Task: estimate the hybrid DFT (HSE06) result for Gd2B3C2 in Cmmm (uniaxial strain ∥ [001]: +0.75%).
Answer: theoretical electronic band gap 0.00 eV

Task: estimate the DFT (PBEsol) result for LuScIn4S8 in C2/m (remark: without LO-TO splitting).
Answer: highest optical phonon frequency at Γ 295 cm-1

Q: What does r2SCAN + spin-orbit coupling give for anti-La2O3-type Mg3Sb2 (remark: The undoped crystal's own electrons and holes change the coefficient by 10 μV/K or more up to 10¹⁸ per cm³ at 600 K and up to 10¹⁹ at 900 K, and the second set's often at heavier doping and lower temperature too. Those values, of which some even have their sign reversed, hang on the gap, and on giving electrons and holes the same relaxation time. r2SCAN usually makes a gap too narrow. HSE06 gives these bands a gap of 0.48 eV)?
A: The intrinsic Seebeck coefficient at 300 K is -132 uV/K, the intrinsic Seebeck coefficient at 600 K is -160 uV/K and the intrinsic Seebeck coefficient at 900 K is -163 uV/K.

Q: What does hybrid DFT (HSE06) give for V2SiO4 in Fd-3m?
A: The theoretical Eg (direct) is 3.07 eV, the density is 4.65 g/cc and the ΔE vs. competing phases is -41 meV atom⁻¹.